Calculated properties

## F₄KMo (P4/mbm)
DFT-PBE results
volumetric mass density: 3.33 g/cc
formation energy with respect to competing phases: 123 meV per atom
cohesive energy (E_coh): 4.39 eV/atom

## wurtsalt ZnZrN2 (P3m1)
DFT-HSE06 results
calculated E_g (direct): 3.94 eV

## Br₆In₂Zr (P4/mnc)
r²SCAN+rVV10 results
total magnetic moment per atom: 0.00 Bohr magnetons per atom

## Se₄Ti₃ (P6₃/m)
PBEsol+DMFT at 600 K with a fixed double counting, paramagnetic results
mass enhancement m*/m from DFT+DMFT: 1.3
DMFT Sommerfeld coefficient C_el/T per formula unit: 8.7 mJ/(mol K²)
largest DMFT instantaneous local moment m_inst along the spin quantisation axis: 1.61 Bohr magnetons
largest long-time local moment (z component, paramagnetic DMFT): 0.2 Bohr magnetons

## KOCN (potassium isocyanate) (Ima2), gap: HSE06, wavelength: 589, thickness: 500
an independent-particle absorption spectrum (r²SCAN, shifted to HSE06's gap) results
calculated absorption onset relative to the band gap: 0.79 eV
index of refraction at 589 nm: 1.60
birefringence at a wavelength of 589 nm: 0.209

## O₁₅Sn₄SrTa₄ (P-3m1), gap: G0W0, wavelength: 285, thickness: 500
G0W0 from r²SCAN results
calculated G0W0 band gap to which the spectrum is shifted: 3.50 eV
calculated electronic energy gap E_g in the G0W0 approximation: 3.50 eV

## trigonal lithium metaniobate
DFT-r2SCAN results
elastic stiffness coefficient c44: 58.85 GPa
isotropic Poisson ratio (VRH): 0.260
longitudinal wave velocity of the polycrystalline aggregate: 6.664 km/s
transverse acoustic velocity v_T in polycrystalline form: 3.797 km/s
θ_D^el: 572.4 K
measured: C44 60 GPa (single crystal, constant field), Poisson's ratio 0.25, longitudinal speed of sound 6.6 km/s (single crystal), transverse speed of sound 3.777 km/s (trigonal, single crystal, 293 K, Hill average of single-crystal constants, adiabatic, resonance), Debye temperature 571 K (from elastic constants, niobium-rich crystal)

## MgO (magnesium monoxide), ε_[001] = +0.8%, uniaxial
DFT-PBEsol results
orientationally averaged effective hole mass (harmonic average): 0.838 mₑ
E_strain: 0.416 meV per atom
uniaxial stress σ (positive in tension): 1.953 GPa